Calculated properties

Q: What does r2SCAN+rVV10 with HSE06 band edges give for Y vacancy in CsYCdSe3 (Cmcm) (in the growth that favours it most) (remark: further charges may be stable)?
A: The defect formation energy E^f for a mid-gap Fermi level is 0.96 eV.

Task: estimate the r2SCAN+rVV10 shifted to the HSE06 gap result for C6H6N2O5 (P-1).
Answer: E_onset (direct absorption, α = 1/μm) 3.90 eV, calculated onset energy in excess of the band gap Eg 0.05 eV, E_onset (direct absorption, α = 10/μm) 5.23 eV, direct absorption coefficient at 589 nm 0.00 per μm and ideal solar conversion efficiency of a 0.5 micron thick PV cell without phonon-assisted absorption 0.1 %

Q: What does DFT (r2SCAN) give for DyOF (R-3m)?
A: The mean atomic volume is 13 Å3/atom.

Q: What does DFT (r2SCAN) give for Ba2Rh2Sn (C2/c)?
A: The unscreened Drude ħω_p is 2.48 eV, the minimum unscreened plasma energy over polarizations is 1.88 eV, the position of the lowest plasmon resonance is 10.56 eV, the −Re(ε)/Im(ε) at a wavelength of 633 nm is 0.00, the solar absorptance of an opaque sample is 48 % and the luminous transmittance of a 10 nm thick film is 29 %.

Task: estimate the hybrid DFT (HSE06) result for Ca3TeO6 (calcium orthotellurate) (R3).
Answer: calculated direct band gap 5.56 eV, calculated energy gap including spin-orbit interaction 5.26 eV and calculated smallest same-k valence-to-conduction gap with SOC 5.56 eV

Q: What does DFT (r2SCAN) give for Hf6CrSb2 (P-62m)?
A: The Cr magnetic moment is 2.36 μ_B.

Q: What does r2SCAN with HSE06 band edges give for Mn on Sn's site in Cd2SnSiP4 (I-4) (in the growth that favours it most) (remark: further charges may be stable)?
A: The formation energy at the VBM for charge state -1 is 1.97 eV and the formation energy at the VBM for charge state -2 is 3.09 eV.

Q: What does DFT (r2SCAN) give for Pd2Pt2Au3 (C2/m)?
A: The unscreened Drude ħω_p is 4.99 eV, the minimum unscreened plasma energy over polarizations is 4.58 eV, the −Re(ε)/Im(ε) at a wavelength of 633 nm is 0.69, the solar absorptance of an opaque sample is 29 %, the luminous transmittance of a 10 nm thick film is 25 % and the hyperbolic bandwidth is 0.00 eV.